Simulation summary

| Formula | Symmetry | Theory | Remark | Result |
|---|---|---|---|---|
| tetragonal Gd<sub>4</sub>Te<sub>7</sub> | P-4m2 | Boltzmann equation in r²SCAN+rVV10 | without scattering by electrons or spins; metallic, and in good metals electrons carry most of the heat; the lattice part leaves out scattering by electrons, so may be too high | κ<sub>ph</sub> anisotropy ratio (max/min, 300 K, r2SCAN-BTE) 1.92; worst-direction phonon thermal conductivity k<sub>ph</sub> at room temperature (Boltzmann transport, r2SCAN) 1.73 W/(m K); average lattice thermal conductivity at room temperature (r2SCAN+rVV10) 2.79 W/(m K) |
| rhombohedral HgGaSbTe | R3m | Boltzmann equation in r²SCAN+rVV10 | without scattering by electrons | κ<sub>ph</sub> anisotropy ratio (max/min, 300 K, r2SCAN-BTE) 1.86; worst-direction phonon thermal conductivity k<sub>ph</sub> at room temperature (Boltzmann transport, r2SCAN) 1.15 W/(m K); average lattice thermal conductivity at room temperature (r2SCAN+rVV10) 1.81 W/(m K) |
| CaFeF5 | P21/c | Boltzmann equation in r²SCAN | without scattering by spins | κ<sub>ph</sub> anisotropy ratio (max/min, 300 K, r2SCAN-BTE) 1.17; worst-direction phonon thermal conductivity k<sub>ph</sub> at room temperature (Boltzmann transport, r2SCAN) 1.60 W/(m K); isotropic average of the lattice thermal conductivity at room temperature at the r2SCAN level 1.77 W/(m K) |